When the Pd-Cu-Bi compound Pd9CuBi2 (P4/mmm) is calculated with r²SCAN, the calculated band gap Eg is 0.00 eV. We ran HSE06 on K2U2HfSe6 (potassium uranium hafnium selenide) (C2/m) and found that its calculated band gap Eg is 0.59 eV. When CsK4ReO6 (cesium potassium rhenium oxide) (C2/m) is calculated with HSE06, the calculated band gap Eg is 3.68 eV. We ran HSE06 on SiSe2 (P21/c) (-3% uniaxial strain along [010], other dimensions held) and found that its calculated band gap Eg is 3.10 eV. As measured, unstrained SiSe2 (phase not stated) has a band gap of 2.4 eV. When TiP2S6 (Fdd2) is calculated with HSE06, the calculated band gap Eg is 2.39 eV. When C12H13CsO9 (P-1) is calculated with r2SCAN+rVV10, the calculated band gap Eg is 4.52 eV. We ran LDA on Cu2MnGeS4 (I-42m) and found that its calculated band gap Eg is 0.00 eV. In the lab, Cu2MnGeS4 (Pmn21) shows a band gap of 1.9 eV. When MnNb2Se6 (manganese niobium selenide) (C2/m) is calculated with HISS (remark: not the ground state), the calculated band gap Eg is 0.00 eV. We ran r2SCAN+rVV10 on C10H10Cl6CoN2 (P-1) and found that its calculated band gap Eg is 1.63 eV. When In2SnSe (indium tin selenide) (I-42d) is calculated with r2SCAN+rVV10, the calculated band gap Eg is 0.00 eV. When Rb3Mn2I8 (rubidium manganese iodide) (R-3m) is calculated with HSE06, the calculated band gap Eg is 0.00 eV. When CaAgSCl (R-3m) is calculated with rVV10, the calculated band gap Eg is 1.64 eV.